DFT results

Crystal & Symmetry & Method & Result \\
\hline
Cr3Si-type Ta3Pt & - & vdW-DF-cx & unit cell volume 136.5 Å³; number of atoms in the cell 8 \\
Pd10ZnHg & C2/m & hybrid DFT (HSE06) & unit cell volume 365.7 Å³; number of formula units Z 2 \\
Rb6ZnAs2Te & R-3m & r²SCAN+rVV10 & unit cell volume (hexagonal axes) 1297 Å³; number of atoms in the cell 30 \\
MgAgZn & Imma & DFT-PBEsol & unit cell volume (Z = 4) 205.1 Å³ \\
Ta5Mn4Pd & P4/mmm & DFT (r2SCAN) & unit cell volume (Z = 1) 146.1 Å³ \\
Cs2ZnGe3Se8 & P212121 & DFT (r2SCAN) & unit cell volume 1778 Å³; number of atoms in the cell 56; volume per atom 31.75 Å³ \\
NiGeSe & P213 & DFT-PBE & unit cell volume 199.9 Å³; number of formula units Z 4; volume per atom 16.66 Å³ \\
intermetallic ZrNbRu2 & Fm-3m & AM05 & unit cell volume (Z = 4) 257.4 Å³; volume per atom 16.09 Å³ \\
NaCaC2N & Cm & DFT (r2SCAN) & unit cell volume (10 atoms) 136.4 Å³; volume per atom 13.64 Å³ \\
In & Fddd & DFT (r2SCAN) & unit cell volume 210.9 Å³; number of atoms in the cell 8; volume per atom 26.36 Å³ \\
Sc2VAsO8 & I-4m2 & PET-MAD-S 1.6 (machine-learned potential) & unit cell volume (24 atoms) 280.0 Å³ \\
Li2SiSe2S & Cmc21 & hybrid DFT (HSE06) & unit cell volume (Z = 4) 520.8 Å³; volume per atom 21.70 Å³ \\
cesium scandium aluminum telluride (Cs2ScAlTe4) & C2 & DFT (r2SCAN) & unit cell volume (16 atoms) 701.5 Å³ \\
intermetallic Tm6Ni3Zn2 & I4/mmm & DFT (r2SCAN) & unit cell volume (22 atoms) 444.2 Å³; volume per atom 20.19 Å³ \\
barium sulfide (Ba2S3) & I41md & PBEsol+D3(BJ) & unit cell volume 534.2 Å³; number of atoms in the cell 20; volume per atom 26.71 Å³ \\
hafnium indium sulfide (HfInS) & P4/nmm & DFT-PBEsol & unit cell volume (Z = 2) 116.4 Å³ \\